First-principles data

V5Ru3 (#123), +1.5% biaxial strain parallel to (001) | r²SCAN+SOC | electronic density of states near the Fermi level (within about 0.2 eV): 1.073 states/eV per atom | E_strained − E_unstrained: 8.210 meV per atom | avg. in-plane stress (+ = tension): 6.673 GPa
YScIr (Pnma), (001) surface, 12.8 Å film | HSEsol | electronic density of states near the Fermi level (within about 0.2 eV): 0.698 states/eV per atom
FePdNi6 (P4/mmm) | HSE06 hybrid DFT | electronic density of states near the Fermi level (within about 0.2 eV): 0.293 states/eV per atom | electron spin polarization in an energy window around E_F: -34.18 % | largest atomic spin magnetic moment: 3.491 μ_B
Rh3PtAl4 (#47), P = 1.5 GPa | r2SCAN meta-GGA | electronic density of states near the Fermi level (within about 0.2 eV): 0.257 states/eV per atom
Ta3Fe (Pm-3n) | r2SCAN meta-GGA | electronic density of states near the Fermi level (within about 0.2 eV): 0.688 states/eV per atom | shear modulus (VRH average): 95.91 GPa | isotropic Young's modulus in the Voigt–Reuss–Hill (VRH) scheme: 252.4 GPa | elastic stiffness constant C11: 446.7 GPa | elastic stiffness constant C12: 119.5 GPa | elastic stiffness constant C44: 66.06 GPa
Na2ScTiO4 (#10) | r2SCAN meta-GGA | electronic density of states near the Fermi level (within about 0.2 eV): 0.255 states/eV per atom | electron spin polarization in an energy window around E_F: 99.29 % | largest atomic spin magnetic moment: 0.803 μ_B
Mg3Au2Zn4 (#12) | r²SCAN+SOC | electronic density of states near the Fermi level (within about 0.2 eV): 0.312 states/eV per atom
Ba2InSn3 (Cm) | BEEF-vdW | electronic density of states near the Fermi level (within about 0.2 eV): 0.543 states/eV per atom